First-principles data

## Sr$_{4}$Mn$_{3}$O$_{10}$ in Cmce
r²SCAN+U results
C$_{V}$ at 50 K: 60 J/(mol K)
C$_{V}$ at 100 K: 148 J/(mol K)
C$_{V}$ at 200 K: 269 J/(mol K)
C$_{V}$ at 298 K: 332 J/(mol K)
C$_{V}$ at 600 K: 396 J/(mol K)
C$_{V}$ at 1000 K: 413 J/(mol K)

## Cu9SbAs2S12 in I-42m
DFT (r2SCAN) results
energy above the hull (EAH): 22 meV atom⁻¹
crystal binding energy relative to isolated atoms: 3.57 eV atom⁻¹
DOS(E$_{F}$): 0.06 per eV per atom
band-structure Sommerfeld coefficient γ$_{band}$: 3.6 mJ/(mol K²)
mass per unit volume: 4.59 g/cm^3
E$_{form}$ (SOC): -0.291 eV atom⁻¹